| crystal | symmetry | system | experimental value | functional | result |
|---|---|---|---|---|---|
| alpha-NaFeO2-type KBiSe2 | - | - | - | r2SCAN+rVV10 | 3p orbital population per K atom (occupied states) 6.0; occupied K 3p band center relative to the valence band maximum -13.21 eV; 6s orbital population per Bi atom (occupied states) 2.0; occupied Bi 6s band center relative to the valence band maximum -9.67 eV; 6p orbital population per Bi atom (occupied states) 2.2; 4p orbital population per Se atom (occupied states) 4.8 |
| Sn2Sb2Se5 | P-3m1 | - | - | r2SCAN+rVV10 | first moment of the normalized phonon density of states 98 cm⁻¹; first-moment Debye temperature 187 K; largest gap in the vibrational density of states (VDOS) 0 cm⁻¹; zero-point energy 18.1 meV atom⁻¹; c_V(298 K) 0.251 J g⁻¹ K⁻¹ |
| FrHgAs | P63/mmc | - | - | r2SCAN+rVV10 | ΔE_f -0.41 eV/atom |
| MgSc5N6 | C2/m | - | - | DFT (r2SCAN) | unscreened Drude plasma energy 2.96 eV; lowest plasmon excitation energy 12.47 eV; opaque-surface solar absorptance α_sol 67 %; visible light transmittance of a 10 nm film 65 %; width of the hyperbolic region 0.00 eV; interband ε_2 averaged over 800–2500 nm 10 |
| ordered Hf0.5Zr0.5AgGe2 | P4mm | - | - | DFT (r2SCAN) | total DOS at the Fermi energy calculated with SOC 0.38 per eV per atom |
| BaCuCrTe3 | Cmcm | - | - | hybrid DFT (HSE06) | calculated energy band gap 0.00 eV |
| YCuGa3 | I-4m2 | - | - | DFT (r2SCAN) | 4d orbital population per Y atom (occupied states) 2.1; band center ε_4d − E_F of occupied Y states -2.52 eV; 3d orbital population per Cu atom (occupied states) 9.7; band center ε_3d − E_F of occupied Cu states -3.43 eV; 4s orbital population per Ga atom (occupied states) 1.0; band center ε_4s − E_F of occupied Ga states -7.50 eV |
| BiCuMgS3(0 0 1) slab | P21/m | outermost layer S, subsurface S and Mg | - | DFT (r2SCAN) | shift of the outer S atoms toward the vacuum, relative to the slab midplane 0.13 Å |
| Au2O3 | Fdd2 | Cl substituting for O (Cl_{O}), site 8a at 0 0 0.06 | - | r2SCAN with HSE06 band edges | zero-phonon line (ZPL) for hole capture at q = 0 1.67 eV; relaxation energy E_rel (hole capture, initial charge 0) 0.12 eV; average phonon energy for hole capture in charge state 0 47 meV; lower-bound Huang-Rhys factor for capture of a hole by the defect with charge 0 2.4; classical activation energy for non-radiative capture of a hole by the defect with charge 0 5.22 eV; PL peak position for radiative hole capture by the 0 charge state 1.56 eV |
| orthorhombic CoP | - | - | - | DFT (PBE) | elastic stiffness constant C33 322 GPa; elastic stiffness constant C44 114 GPa; elastic stiffness constant C66 115 GPa |
| TiV2W | F-43m | - | - | DFT (r2SCAN) | CIELAB lightness 78; CIE 1976 a* coordinate 1; CIELAB b* (+ yellow, − blue) 1; metric chroma C*_ab 1 |
| In2GaBi2 | Ibam | - | - | r2SCAN+rVV10 | average Bader volume of In 24.6 Å³; average Bader volume of Ga 20.2 Å³; average Bader volume of Bi 31.1 Å³ |
| ZnTe | F-43m | - | bulk modulus 52 GPa | r2SCAN+rVV10 | bulk elastic modulus 52 GPa |
| ordered Sr0.5Ca0.5O | R-3m | at 300 K | - | DFT (r2SCAN) | wavenumber below which modes carry 50% of the heat in a polycrystal with 100 nm grains 114 cm⁻¹; wavenumber below which modes carry 90% of the heat in a polycrystal with 100 nm grains 279 cm⁻¹ |
| CsTaB2O6 | Pmn21 | H interstitial defect (H_{i}) | - | r2SCAN with HSE06 band edges | (+/−) thermodynamic transition level above the valence band edge 3.85 eV; (+/−) thermodynamic transition level below the conduction band edge 1.08 eV |
| α-AgCuPO4 | - | at 300 K | - | DFT (r2SCAN) | Λ_median of heat-carrying phonons 5.1 nm; thermal-conductivity-weighted median phonon group velocity 1.8 km s⁻¹; median lifetime of heat-carrying phonons 3.3 ps |